DFT results

hexagonal BN (0001) on a B2O3 (01-11) substrate by r²SCAN+rVV10 => work of separation W_sep 0.282 J m-2, shortest nearest-neighbour distance across the interface 2.82 Å, interface dipole -0.103 eV
alpha-Al2O3, nearest-neighbor O_i–F_O pair by r2SCAN (remark: F_O–O_i(-1) has rearranged away from the named sites) => E_bind (F_O^1+ + O_i^2- ⇌ (F_O–O_i)^1-, positive means attraction) 3.73 eV
Pt (111) on a Ta5Ge3 (101) substrate by r²SCAN+rVV10 => work of separation W_sep 5.39 J m-2, shortest nearest-neighbour distance across the interface 2.48 Å, contact potential difference V_CPD 1.81 eV
CaSe (100) on a GaAs (110) substrate by r²SCAN+rVV10 => work of separation W_sep 0.274 J m-2, shortest nearest-neighbour distance across the interface 3.44 Å, interface dipole -0.202 eV
La2CuZn [P4/mmm] by r2SCAN => density of states at the Fermi energy 1.05 per eV per atom
Dy3Cu3Sb4 [I-43d, No. 220] by DD-r²SCANH (remark: 4f levels left out) => calculated bandgap 0.57 eV
BaSeWO6 [P3, No. 143] by r2SCAN => second-order elastic constant C13 36.45 GPa, second-order elastic constant C33 46.75 GPa, second-order elastic constant C44 27.46 GPa, νH 0.342, speed of sound (longitudinal, polycrystalline) 3.554 km/s, vt (polycrystal) 1.742 km/s
Fm-3m NaBr(100) on Pa-3 ZnSe2(100) by r²SCAN+rVV10 with HSE06 band edges => valence-band edge of NaBr above that of ZnSe2 -1.82 eV, conduction-band edge of NaBr above that of ZnSe2 1.86 eV
CsHfCl14 [P1, No. 1] by r²SCAN+rVV10 => magnetic moment per atom 0.06 μ_B/atom
ordered Mg0.25Hg0.25Cd0.5Se [I-42m, No. 121], La_Hg by r²SCAN+rVV10 with HSE06 band edges => transition level ε(1+/0) measured from the VBM 1.59 eV, transition level ε(1+/0) measured down from the CBM 0.01 eV
Ag2As3 [C2/m, No. 12], conduction electrons by HSE06+SOC => max. power factor/τ (T = 300 K) 11 ×10¹⁰ W/(m K² s), max. power factor/τ (T = 600 K) 34 ×10¹⁰ W/(m K² s), max. power factor/τ (T = 900 K) 56 ×10¹⁰ W/(m K² s)
NiTi2Te4 [C2/m] by r2SCAN => μ_0M_s 0.004 T, electron spin polarisation at εF 57 %
Cd2ZnS3 [P3m1, No. 156] by PBEsol => lowest zone-center optical phonon frequency (negative if imaginary) 37.96 1/cm, Tr(κL)/3 at 300 K 8.778 W m⁻¹ K⁻¹, κph(300 K) perpendicular to the c axis 8.690 W m⁻¹ K⁻¹, κph ∥ c at 300 K 8.952 W m⁻¹ K⁻¹, mean phonon thermal conductivity κph at 300 K, excluding phonon-isotope scattering 9.147 W m⁻¹ K⁻¹
double perovskite NaLaFeWO6 by r²SCAN+U => magnitude of ms(Fe) with SOC 3.42 Bohr magnetons
TaIrPd [Cmcm, No. 63] by r2SCAN => Drude plasma frequency 3.70 eV, rms band velocity at the Fermi level 5.11 ×10⁵ m/s, ρλ 18.7 ×10⁻¹⁶ Ω m², ħω_p,min 2.59 eV, maximum plasma energy ħω_p 4.58 eV, ρλ product along the best axis 12.3 ×10⁻¹⁶ Ω m²
ordered Ba0.5Ca0.5RhN [P-4m2, No. 115] by r2SCAN => magnitude of the N quadrupole coupling constant 2.36 MHz, highest ν_NQR(N) 1.81 MHz